- Ta3IrB6 (space group Pmmn): DFT-PBE total spin moment 0.00 μB/formula unit
- Lu<sub>3</sub>Al<sub>5</sub>VO<sub>14</sub> (space group P321, No. 150): PBE+U (remark: another spin order may be lower) total spin moment 0.99 μB/formula unit
- Ca(BF4)3 (space group P63/m): DFT-r2SCAN total spin moment 1.00 μB/formula unit
- MoCo<sub>3</sub> (space group I4/mmm, No. 139): PBEsol+SOC (remark: another spin order may be lower) total spin moment 1.59 μB/formula unit